{"formula": "AlB2-type yttrium diboride", "xc": "BLYP", "unit cell volume [Å³]": 37.32, "number of atoms in the cell": 3}
{"formula": "FeH5Li3", "sg": "Imm2", "xc": "DFT-r2SCAN", "unit cell volume (Z = 2) [Å³]": 136.8}
{"formula": "MgTe5Zn4", "sg": "P3m1", "xc": "DFT-r2SCAN", "unit cell volume (20 atoms) [Å³]": 591.8, "volume per atom [Å³]": 29.59}
{"formula": "HfTe4Ti", "sg": "C2/m", "xc": "BEEF-vdW", "unit cell volume [Å³]": 365.7, "number of formula units Z": 2, "volume per atom [Å³]": 30.47}
{"formula": "RbNaLi3Br5", "sg": "P21", "xc": "DFT-r2SCAN", "unit cell volume [Å³]": 609.2, "number of formula units Z": 2, "volume per atom [Å³]": 30.46}
{"formula": "Rb2CuMo2Br9", "sg": "R3m", "xc": "DFT-r2SCAN", "unit cell volume (hexagonal axes, Z = 3) [Å³]": 1375, "volume per atom [Å³]": 32.73}
{"formula": "GeO8Si2W", "sg": "C2/m", "xc": "DFT-PBE", "unit cell volume (Z = 2) [Å³]": 230.1}
{"formula": "Cs2LiNaTe2", "sg": "P-4m2", "xc": "PET-OMat-S+D3(BJ) (machine-learned potential)", "unit cell volume (6 atoms) [Å³]": 219.7}
{"formula": "Cl6PdRa", "sg": "R-3m", "xc": "DFT-PBEsol", "unit cell volume (hexagonal axes, Z = 3) [Å³]": 608.1}
{"formula": "Sr2ZrSnO6", "sg": "P4mm", "xc": "DFT-PBEsol", "unit cell volume [Å³]": 137.8, "number of atoms in the cell": 10, "volume per atom [Å³]": 13.78}
{"formula": "NbTa2", "sg": "C2/m", "xc": "PET-OMAD-S (machine-learned potential)", "unit cell volume [Å³]": 105.7, "number of atoms in the cell": 6}
{"formula": "CdP2Sr2", "sg": "Cmc21", "xc": "DFT-r2SCAN", "unit cell volume [Å³]": 542.2, "number of formula units Z": 4}
{"formula": "W3Cr", "sg": "Fm-3m", "xc": "AM05", "unit cell volume (16 atoms) [Å³]": 233.5}
{"formula": "BGa2InN3P", "sg": "Cm", "xc": "DFT (LDA)", "unit cell volume (Z = 2) [Å³]": 197.2, "volume per atom [Å³]": 12.33}
{"formula": "LaNi3PtIn6", "sg": "Amm2", "xc": "SevenNet-0 (machine-learned potential)", "unit cell volume [Å³]": 436.1, "number of formula units Z": 2, "volume per atom [Å³]": 19.82}
{"formula": "ScTe6Y", "sg": "Pmmn", "xc": "r²SCAN+rVV10", "unit cell volume (Z = 2) [Å³]": 465.0}